GaB2N2P in P3m1 by PET-OMAD-S (machine-learned potential) => unit-cell volume 58.04 Å³, number of atoms in the cell 6
Y2Ni2O7 in No. 227 by r2SCAN+U => cell volume V 944.2 Å³, number of atoms in the cell 88
CSi2 in No. 156 by GFN1-xTB (tight binding) => cell volume (6 atoms) 85.98 Å³, volume per atom 14.33 Å³
RuB3 in No. 156 by r²SCAN => volume of the unit cell (12 atoms) 99.24 Å³
BeZn2 in I4/mmm by r²SCAN => unit cell volume 73.29 Å³, number of atoms in the cell 6
tetragonal cadmium diphosphide by PBE => unit cell volume 572.1 Å³, number of formula units Z 8
Ta3Se2S4 in No. 156 by r2SCAN+rVV10 => volume of the conventional unit cell 189.9 Å³, number of atoms in the cell 9
Hf4C2SbTe in No. 187 by PBEsol => cell volume V 136.1 Å³, number of atoms in the cell 8
Ca3V10O25 in No. 1 by r2SCAN+U => volume of the unit cell 960.6 Å³, number of atoms in the cell 76
HfNbC2 in No. 166 by PBE => unit cell volume (hexagonal axes, 12 atoms) 142.3 Å³, volume per atom 11.86 Å³
antimony arsenide (SbAs) in No. 160 by LDA => unit-cell volume (hexagonal axes, Z = 3) 147.9 Å³, volume per atom 24.64 Å³
half-Heusler ZrRuTe by PBEsol => unit cell volume (Z = 4) 243.5 Å³, volume per atom 20.29 Å³
rubidium chloride (RbCl) in No. 194 by PBEsol => conventional cell volume (Z = 2) 173.3 Å³, volume per atom 43.33 Å³
Lu4N3 in No. 139 by r2SCAN+SOC => volume of the conventional unit cell 213.2 Å³, number of atoms in the cell 14
K3SiTe3 in C2/m by r²SCAN => unit cell volume 1057 Å³, number of formula units Z 4
NaMoIn2F6 in No. 225 by r²SCAN => cell volume V 635.5 Å³, number of formula units Z 4, volume per atom 15.89 Å³
VCo3 in No. 221 by SevenNet-l3i5 (machine-learned potential) => cell volume V 43.45 Å³, number of formula units Z 1
pretulite (scandium(III) phosphate) by r²SCAN => unit cell volume (24 atoms) 251.3 Å³
CoV2S6 in No. 12 by r2SCAN+rVV10 => unit cell volume (18 atoms) 308.7 Å³, volume per atom 17.15 Å³
germanium(II) sulfide (GeS) in No. 194 by rev-vdW-DF2 => volume of the unit cell (4 atoms) 81.33 Å³
TaMo4 in No. 139 by r2SCAN+SOC => volume of the unit cell 160.7 Å³, number of formula units Z 2, volume per atom 16.07 Å³
FeNi3B4 in No. 25 by PBEsol => volume of the unit cell (Z = 1) 62.44 Å³
polar orthorhombic hafnium(IV) oxide in No. 29 by PET-MAD-S 1.6 (machine-learned potential) => cell volume V (Z = 4) 133.7 Å³, volume per atom 11.14 Å³
ZrSnO4 in No. 88 by r²SCAN => unit-cell volume (24 atoms) 275.0 Å³
rutile-type ruthenia by PBEsol => unit-cell volume 61.71 Å³, number of formula units Z 2
BaAlGe5O2N7 in No. 1 by r²SCAN => conventional cell volume 223.0 Å³, number of formula units Z 1
Na2YScTe4 in P2/m by PBEsol => unit-cell volume (Z = 1) 235.4 Å³
Zn2VSe4 in No. 82 by r²SCAN => conventional cell volume (14 atoms) 339.7 Å³
LiScFe2O4 in No. 123 by PBE => volume of the conventional unit cell 81.87 Å³, number of atoms in the cell 8, volume per atom 10.23 Å³
MoGeSi in Cmmm by PBE => cell volume V (Z = 4) 173.7 Å³, volume per atom 14.48 Å³
Y2CoGe in No. 38 by HSE06 => volume of the unit cell (8 atoms) 171.1 Å³
Hf3TiO8 in No. 121 by HSE06 => unit cell volume (24 atoms) 261.0 Å³